When Sc<sub>2</sub>PtSn in P4/mmm, no. 123 is calculated with r²SCAN, the ε<sub>1</sub> at 633 nm is -3.8 and the imaginary part of the dielectric function at 633 nm is 17. We ran r²SCAN on Mo2OsB2 in Pnnm and found that its ε<sub>1</sub> at 633 nm is -2.6 and its imaginary part of the dielectric function at 633 nm is 30. We ran r²SCAN on Y<sub>8</sub>GeSe<sub>4</sub>S<sub>3</sub> in R-3m, no. 166 and found that its ε<sub>1</sub> at 633 nm is -1.5 and its imaginary part of the dielectric function at 633 nm is 3.5. When Sc<sub>2</sub>Rh<sub>5</sub>BeB<sub>2</sub> in P4/mbm, no. 127 is calculated with r²SCAN, the ε<sub>1</sub> at 633 nm is 5.4 and the imaginary part of the dielectric function at 633 nm is 19. When Ba2Au6SiBi in R-3m is calculated with r²SCAN, the ε<sub>1</sub> at 633 nm is -4.7 and the imaginary part of the dielectric function at 633 nm is 19. We ran r²SCAN on Ni<sub>3</sub>Ga<sub>2</sub>S<sub>2</sub> in R-3m, no. 166 and found that its ε<sub>1</sub> at 633 nm is 3.5 and its imaginary part of the dielectric function at 633 nm is 14. When Rh<sub>2</sub>SnSi in P2<sub>1</sub>/c, no. 14 is calculated with r²SCAN, the ε<sub>1</sub> at 633 nm is 7.6 and the imaginary part of the dielectric function at 633 nm is 18. When Ti<sub>4</sub>Rh<sub>5</sub>In in P4/mmm, no. 123 is calculated with r²SCAN, the ε<sub>1</sub> at 633 nm is 5.4 and the imaginary part of the dielectric function at 633 nm is 17. When CaRhZn<sub>11</sub> in C2/m, no. 12 is calculated with r²SCAN, the ε<sub>1</sub> at 633 nm is -13 and the imaginary part of the dielectric function at 633 nm is 19. When Zn<sub>2</sub>Ga<sub>6</sub>Al in R3, no. 146 is calculated with r²SCAN, the ε<sub>1</sub> at 633 nm is -44 and the imaginary part of the dielectric function at 633 nm is 29. When Rh<sub>12</sub>Ir<sub>3</sub>Pt in P4/mmm, no. 123 is calculated with r²SCAN, the ε<sub>1</sub> at 633 nm is -37 and the imaginary part of the dielectric function at 633 nm is 35. When Mg2Zn2Sn in Cmmm is calculated with r²SCAN, the ε<sub>1</sub> at 633 nm is -9.2 and the imaginary part of the dielectric function at 633 nm is 26. When Nb<sub>4</sub>WRh in P2/m, no. 10 is calculated with r²SCAN, the ε<sub>1</sub> at 633 nm is -13 and the imaginary part of the dielectric function at 633 nm is 31. We ran r²SCAN on ScNb<sub>2</sub>Pd<sub>9</sub> in I4/mmm, no. 139 and found that its ε<sub>1</sub> at 633 nm is 15 and its imaginary part of the dielectric function at 633 nm is 27. We ran r²SCAN on VIr4Ga3 in I4/mmm and found that its ε<sub>1</sub> at 633 nm is 8.0 and its imaginary part of the dielectric function at 633 nm is 33. We ran r²SCAN on Sr<sub>4</sub>CuAg<sub>3</sub> in Pmm2, no. 25 and found that its ε<sub>1</sub> at 633 nm is -9.2 and its imaginary part of the dielectric function at 633 nm is 11.